Task: estimate the HSE06 result for Sn₃Ge₄Si₃ [Imm2, no. 44].
Answer: maximum first-shell bond length around silicon 2.581 Å